First-principles data

r2SCAN gives Sr4AgAu3 [Pmm2] a reflectance at 450 nm of 45 %, a reflectance at 550 nm of 46 %, a reflectance at 633 nm of 58 % and a reflectance at 650 nm of 59 %.
r²SCAN+rVV10 gives the Nb3Te4 (21-30) surface [P63/m, #176] (outermost layer Nb, subsurface half a layer of Te, half a layer of Te, Nb, Te, Nb, Nb, Te, 2 Te, half a layer of Te and Te) a workfunction of 3.84 eV.